TASK gives tetragonal AgGa2AsSe2 (space group I-4m2) a calculated TASK lowest direct band gap minus fundamental band gap of 0.00 eV.

TASK gives BaMgO2 (space group P3121) a calculated TASK lowest direct band gap minus fundamental band gap of 0.10 eV.

TASK predicts that Li4TeO5 (space group I4/m) has a calculated TASK lowest direct band gap minus fundamental band gap of 0.40 eV.

TASK predicts that In4O5(NO3)2 (space group C2/c) has a calculated TASK lowest direct band gap minus fundamental band gap of 0.00 eV.

TASK gives monoclinic Cu2GeTeS2 (space group Cc) a calculated TASK lowest direct band gap minus fundamental band gap of 0.00 eV.

TASK predicts that tetragonal Cu2GaBS4 (space group I-4) has a calculated TASK lowest direct band gap minus fundamental band gap of 0.11 eV.

TASK gives trigonal BaSb2O6 (space group P-31m) a calculated TASK lowest direct band gap minus fundamental band gap of 0.13 eV.

TASK predicts that rhombohedral GaSi2P (space group R3m) has a calculated TASK lowest direct band gap minus fundamental band gap of 0.58 eV.

TASK gives antifluorite Mg2Sn (space group Fm-3m) a calculated TASK lowest direct band gap minus fundamental band gap of 2.20 eV.

TASK predicts that monoclinic SnGeS3 (space group P21/c) has a calculated TASK lowest direct band gap minus fundamental band gap of 0.24 eV.